First-principles data

r2SCAN with HSE06 band edges gives carbon incorporated on the antimony sublattice in half-Heusler YPtSb (optimal growth conditions for forming the defect) a formation energy with Fermi level in mid gap of 4.55 eV.
r2SCAN+rVV10 with HSE06 band edges predicts that Ag on Cd's site in Ag2CdSnS4 (I-42m) (in the growth that favours it most) has a formation energy with Fermi level in mid gap of 0.33 eV.
r2SCAN with HSE06 band edges predicts that Er on Ca's site in cubic perovskite CsCaF3 (Pm-3m) (in the growth that favours it most) (remark: further charges may be stable) has a formation energy with Fermi level in mid gap of -2.60 eV.
r2SCAN with HSE06 band edges predicts that an oxygen interstitial in Ba₄PtTi₂O₁₀ (Cmce) (optimal growth conditions for forming the defect) (remark: further charges may be stable) has a formation energy with Fermi level in mid gap of 1.65 eV.
r2SCAN with HSE06 band edges predicts that a mercury interstitial in HgBeS₂ (Pna2₁) (optimal growth conditions for forming the defect) has a formation energy with Fermi level in mid gap of 2.17 eV.
r2SCAN with HSE06 band edges predicts that indium incorporated on the germanium sublattice in orthorhombic Ru₂Ge₃ (defect on 8d at 0.13, 0.4, 0.4, under the growth conditions where it forms most easily) has a formation energy with Fermi level in mid gap of 0.37 eV.
r2SCAN+rVV10 with HSE06 band edges predicts that hydrogen in an interstitial position in V₂O₅ (Pnma) (equilibrated with the crystal's decomposition phases) has a formation energy with Fermi level in mid gap of -0.63 eV.
r2SCAN+rVV10 with HSE06 band edges predicts that mercury on the cadmium site in HgCd₃S₄ (P4̄3m) (optimal growth conditions for forming the defect) has a formation energy with Fermi level in mid gap of 0.08 eV.
r2SCAN with HSE06 band edges predicts that hydrogen in an interstitial position in ZnAl₂O₄ spinel (optimal growth conditions for forming the defect) has a formation energy with Fermi level in mid gap of 2.00 eV.
r2SCAN with HSE06 band edges predicts that O vacancy in Y4Al2O9 (P21/c) (site 4e at 0.08 0.51 0.39, in the growth that favours it most) (remark: further charges may be stable) has a formation energy with Fermi level in mid gap of -0.53 eV.
r2SCAN with HSE06 band edges predicts that Mg on In's site in In3PO4 (P63) (in the growth that favours it most) has a formation energy with Fermi level in mid gap of 1.92 eV.
r2SCAN+rVV10 with HSE06 band edges predicts that chromium incorporated on the tungsten sublattice in WMoSe₂S₂ (P6̄m2) (optimal growth conditions for forming the defect) has a formation energy with Fermi level in mid gap of 1.01 eV.
r2SCAN with HSE06 band edges gives a copper interstitial in CaCuN (P4₂/mmc) (optimal growth conditions for forming the defect) a formation energy with Fermi level in mid gap of 2.52 eV.
r2SCAN+rVV10 with HSE06 band edges predicts that chlorine incorporated on the selenium sublattice in Rb₃GePSe₇ (P1̄) (most favourable growth environment for this defect, position 2i, (x, y, z) = (0.47, 0.48, 0.7)) has a formation energy with Fermi level in mid gap of 1.07 eV.
r2SCAN+rVV10 with HSE06 band edges gives a missing carbon atom in C₁₃H₈AgF₃N₂O₃S₂ (P1̄) (2i site at (0.47, 0.74, 0.23), in equilibrium with the host's decomposition products) a formation energy with Fermi level in mid gap of 0.57 eV.
r2SCAN with HSE06 band edges predicts that Ge vacancy in AgAlGe2O6 (C2/c) (in equilibrium with the phases into which the crystal would decompose) (remark: further charges may be stable) has a formation energy with Fermi level in mid gap of 3.90 eV.
r2SCAN with HSE06 band edges gives a selenium interstitial in ZnGa₂Se₄ (P4̄2m) (optimal growth conditions for forming the defect) (remark: further charges may be stable) a formation energy with Fermi level in mid gap of 2.04 eV.
r2SCAN with HSE06 band edges gives a calcium interstitial in Ca₂Ge₃O₈ (C2/m) (optimal growth conditions for forming the defect) (remark: further charges may be stable) a formation energy with Fermi level in mid gap of 2.70 eV.
r2SCAN+rVV10 with HSE06 band edges predicts that neodymium incorporated on the gallium sublattice in Ga₄AlSb₅ (R3m) (Wyckoff 3a (0, 0, 0.2), at the chemical potential limit that most favors the defect) has a formation energy with Fermi level in mid gap of 2.44 eV.
r2SCAN with HSE06 band edges predicts that lithium incorporated on the magnesium sublattice in Mg₂TaN₃ (C2/m) (Wyckoff position 2d (0, 0.5, 0.5), growth conditions most favorable for the defect) has a formation energy with Fermi level in mid gap of 0.78 eV.
r2SCAN+rVV10 with HSE06 band edges predicts that magnesium incorporated on the aluminum sublattice in AgAl₃As₂Te₂ (P4̄m2) (Wyckoff position 2f (0.5, 0.5, 0.28), growth conditions most favorable for the defect) (remark: further charges may be stable) has a formation energy with Fermi level in mid gap of 0.19 eV.
r2SCAN with HSE06 band edges gives holmium incorporated on the silver sublattice in K₂AgSb₃O₉ (Pn3̄) (optimal growth conditions for forming the defect) (remark: further charges may be stable) a formation energy with Fermi level in mid gap of 1.57 eV.
r2SCAN with HSE06 band edges gives chlorine incorporated on the oxygen sublattice in Ag₂SO₃ (P2₁/c) (Wyck. 4e, frac. coords 0.31 0.69 0.47, defect's lowest-energy growth limit) (remark: further charges may be stable) a formation energy with Fermi level in mid gap of 1.60 eV.
r2SCAN+rVV10 with HSE06 band edges predicts that hydrogen in an interstitial position in Cd₂GeSiAs₄ (I4̄) (optimal growth conditions for forming the defect) has a formation energy with Fermi level in mid gap of 1.53 eV.